DFT results

| formula | symmetry | functional | result |
|---|---|---|---|
| Ba8AsN4 | C2/m | r2SCAN+rVV10 | hull distance 60 meV atom⁻¹; cohesive energy of the solid 3.85 eV per atom; density of states at the Fermi energy 0.17 per eV per atom; band value of the electronic specific heat coefficient 5.1 mJ/(mol K²); calculated density 4.78 g/cm3 |
| YPd7Au4 | P-1 | DFT (r2SCAN) | hull distance 13 meV atom⁻¹; cohesive energy of the solid 4.24 eV per atom; density of states at the Fermi energy 0.30 per eV per atom; band value of the electronic specific heat coefficient 8.5 mJ/(mol K²); calculated density 13.59 g/cm3; formation energy per atom including spin-orbit coupling -0.371 eV per atom |
| LaRhPdP2 | P4/nmm | DFT (r2SCAN) | hull distance 0.0 meV atom⁻¹; cohesive energy of the solid 5.26 eV per atom; density of states at the Fermi energy 0.36 per eV per atom; band value of the electronic specific heat coefficient 4.30 mJ/(mol K²); calculated density 7.80 g/cm3 |
| Y5Ru2Sb | I4/mcm | DFT (r2SCAN) | hull distance 31 meV atom⁻¹; cohesive energy of the solid 5.04 eV per atom; density of states at the Fermi energy 0.82 per eV per atom; band value of the electronic specific heat coefficient 15.36 mJ/(mol K²); calculated density 6.34 g/cm3; formation energy per atom including spin-orbit coupling -0.577 eV per atom |
| ScPd6Sn | P4/mmm | DFT (r2SCAN) | hull distance 1 meV atom⁻¹; cohesive energy of the solid 4.67 eV per atom; density of states at the Fermi energy 0.30 per eV per atom; band value of the electronic specific heat coefficient 5.60 mJ/(mol K²); calculated density 10.51 g/cm3; formation energy per atom including spin-orbit coupling -0.679 eV per atom |
| La2PdCu3Sn4 | P-4m2 | DFT (r2SCAN) | hull distance 13 meV atom⁻¹; cohesive energy of the solid 4.25 eV per atom; density of states at the Fermi energy 0.43 per eV per atom; band value of the electronic specific heat coefficient 10.0 mJ/(mol K²); calculated density 7.99 g/cm3; formation energy per atom including spin-orbit coupling -0.581 eV per atom |
| L10 CrPt | P4/mmm | DFT (r2SCAN) | hull distance 0.0 meV atom⁻¹; cohesive energy of the solid 5.06 eV per atom; density of states at the Fermi energy 0.55 per eV per atom; band value of the electronic specific heat coefficient 2.60 mJ/(mol K²); calculated density 14.36 g/cm3; formation energy per atom including spin-orbit coupling -0.467 eV per atom |
| Sr4YSe5 | I4/m | r2SCAN+rVV10 | hull distance 36 meV atom⁻¹; cohesive energy of the solid 4.85 eV per atom; density of states at the Fermi energy 0.26 per eV per atom; band value of the electronic specific heat coefficient 6.1 mJ/(mol K²); calculated density 4.85 g/cm3 |
| Sc4C2BiS | P-6m2 | DFT (r2SCAN) | hull distance 0.0 meV atom⁻¹; cohesive energy of the solid 5.74 eV per atom; density of states at the Fermi energy 0.21 per eV per atom; band value of the electronic specific heat coefficient 3.92 mJ/(mol K²); calculated density 5.41 g/cm3; formation energy per atom including spin-orbit coupling -1.162 eV per atom |
| MgTi2Ga2 | P4/mbm | DFT (r2SCAN) | hull distance 57 meV atom⁻¹; cohesive energy of the solid 3.72 eV per atom; density of states at the Fermi energy 0.34 per eV per atom; band value of the electronic specific heat coefficient 4.05 mJ/(mol K²); calculated density 5.12 g/cm3 |
| Ir2CuZn8 | Immm | DFT (r2SCAN) | hull distance 82 meV atom⁻¹; cohesive energy of the solid 2.88 eV per atom; density of states at the Fermi energy 0.33 per eV per atom; band value of the electronic specific heat coefficient 8.6 mJ/(mol K²); calculated density 10.38 g/cm3; formation energy per atom including spin-orbit coupling -0.148 eV per atom |
| Sr3Ga2 | C2/c | DFT (r2SCAN) | hull distance 26 meV atom⁻¹; cohesive energy of the solid 2.60 eV per atom; density of states at the Fermi energy 0.65 per eV per atom; band value of the electronic specific heat coefficient 7.60 mJ/(mol K²); calculated density 4.10 g/cm3 |